Computed values

TaNi₃ (Pm3̄n, cubic), neutral tantalum-on-nickel antisite defect (TaNi), 32-atom supercell
functional: r2SCAN
mean outward displacement of first-shell atoms from the defect site: 0.007 Å
greatest distance moved by any host atom: 0.164 Å

LiMgSeCl (R3m)
functional: PET-OMAD-S (machine-learned potential)
lowest optical phonon frequency at Γ (imaginary shown as negative): 60.36 cm^-1
orientation-averaged phonon thermal conductivity at 300 K: 3.722 W m-1 K-1
κ_ph(300 K) perpendicular to the c axis: 4.204 W m-1 K-1
c-axis phonon thermal conductivity κ_ph at T = 300 K: 2.758 W m-1 K-1
directionally averaged lattice thermal conductivity at 300 K without isotope scattering: 3.796 W m-1 K-1

Cs₆H₄S (Cmcm, orthorhombic)
functional: r²SCAN+rVV10
energy above the convex hull: 24 meV per atom
cohesion energy: 2.10 eV/atom
theoretical density: 3.74 g/cm^3

Mo₄IrRhCu₂ (P4/mmm, tetragonal), -1.5% isotropic strain within the (001) plane
functional: r2SCAN
lattice constant a: 3.660 Å
c: 8.312 Å
theoretical density: 12.02 g/cm^3
average distance from each atom to its closest neighbor: 2.588 Å
minimum first-shell coordination distance d_min of Rh: 2.588 Å
d_max from Rh to its first coordination shell: 2.770 Å

HfPdAgAl (F4̄3m, cubic)
functional: r2SCAN
imaginary part of the interband dielectric function at 3 eV: 10
imaginary part of the interband dielectric function at 5 eV: 11

CaPdSi (P2₁/c, monoclinic), cobalt dissolved at low concentration
functional: r2SCAN
remark: it replaces Pd; with a chemical potential of -1.19 eV for the replaced atom
heat of solution ΔH_sol from the pure element: 0.22 eV

Li3MoO3F3 (R3), +2% biaxial strain in the (0001) plane, other dimensions held
functional: PBEsol
strain energy E_s: 3.748 meV per atom
avg. in-plane stress (+ = tension): 2.808 GPa

Pd2CuSn (Fm-3m), 119Sn Mössbauer spectrum
functional: r2SCAN
Sn isomer shift relative to CaSnO₃ or SnO₂: 1.38 mm/s
Sn Mössbauer ΔE_Q: 0.00 mm/s

CaY₂ZrO₆ (R3, rhombohedral), magnesium-on-yttrium substitution (MgY), Wyckoff position 3a (0, 0, 0.22)
functional: r²SCAN with HSE06 band edges
ZPL energy for electron capture by the 0 charge state: 4.80 eV
Franck-Condon shift d_FC for capture of an electron by a center of charge 0: 1.31 eV
average phonon energy ⟨ħω⟩ for electron trapping at a defect of charge 0: 50 meV
HR factor S, lower limit (e⁻ capture, charge state 0): 26.4
classical electron capture barrier ΔE_b (initial charge 0): 2.34 eV
photoluminescence peak energy for radiative recombination of a conduction-band electron with the defect in charge state 0: 3.50 eV

ordered Hf₀.₅Ti₀.₅Se₂ (P2/m, monoclinic), -2% isotropic strain within the (100) plane
functional: r2SCAN
D(E) averaged from about 0.2 eV below to about 0.2 eV above E_F: 0.131 states/eV per atom

In₂Si₂O₇(010) slab (P2₁/c, monoclinic)
functional: r2SCAN
surface formation energy: 1.08 J/m2

Sc₄IrPt₅ (C2/m, monoclinic)
functional: r2SCAN
ρλ along the worst axis: 23.2 ×10⁻¹⁶ Ω m²

Ca₄AsSe₂Cl (I4/mmm, tetragonal)
functional: r²SCAN+rVV10
average volume per atom: 25.7 Å3/atom

BaSr₂O₃ (Immm, orthorhombic)
functional: r2SCAN
u_rms(Ba) along a at 298 K: 0.090 Å
rms displacement u_rms of Ba along [010] at T = 298 K: 0.081 Å
rms vibrational amplitude of barium in the c direction at 298 K: 0.089 Å
u_rms(Sr) along a at 298 K: 0.082 Å
rms displacement u_rms of Sr along [010] at T = 298 K: 0.088 Å
rms vibrational amplitude of strontium in the c direction at 298 K: 0.082 Å

ScIn4 (I4/m)
functional: r2SCAN
average volume per atom: 23.9 Å3/atom

mcbirneyite (Cu₃V₂O₈), temperature: 600 K
functional: r2SCAN
upper cut-off frequency enclosing 50% of the integrated spectral thermal conductivity κ(ω) for 100 nm grains: 96 cm^-1
upper cut-off frequency enclosing 90% of the integrated spectral thermal conductivity κ(ω) for 100 nm grains: 303 cm^-1

NaCu2(SO4)2(OH)·H2O (Cm)
functional: HSE06
computed direct gap E_g^dir: 4.27 eV

film of fcc Au(100) on monoclinic Y₂GeO₅(101̄)
functional: r²SCAN+rVV10
remark: this method failed a lab check: work of separation
ideal work of separation (W_sep): 0.738 J/m2

Cu₂ZnSiSe₂Te₂ (Fmm2, orthorhombic), uniaxially strained by -2% along [001]
functional: HSE06
computed direct band gap: 1.096 eV
strain energy E_s: 1.290 meV per atom
axial stress under uniaxial loading (tensile positive): -0.942 GPa

NH₄Sn(C₂O₄)F (P2₁/c, monoclinic)
functional: r²SCAN+rVV10
⟨V_Bader⟩(N): 15.2 Å3
⟨V_Bader⟩(H): 2.5 Å3
⟨V_Bader⟩(Sn): 23.9 Å3
⟨V_Bader⟩(C): 5.1 Å3
⟨V_Bader⟩(O): 15.5 Å3
⟨V_Bader⟩(F): 15.7 Å3

BiSnSe (P3m1, trigonal)
functional: HSE06
computed band-gap energy: 0.22 eV

amorphous Ge8S83Se9
functional: r²SCAN+rVV10
remark: a learned potential made the glass; this method failed its lab check; its conductivities tend to be low
thermal conductivity at 600 K from Allen-Feldman theory: 0.151 W m-1 K-1

Cs2AgYBr6 (Fm-3m)
functional: r²SCAN+rVV10
elastic shear modulus: 11.0 GPa
modulus of elasticity: 29.0 GPa
negative ratio of transverse to axial strain: 0.33
theoretical density: 4.51 g/cm^3
bulk modulus of elasticity: 27.7 GPa
A^U: 0.23

Tl₅ScS₄ (C2/m, monoclinic)
functional: r²SCAN+rVV10
formation energy per atom: -0.87 eV/atom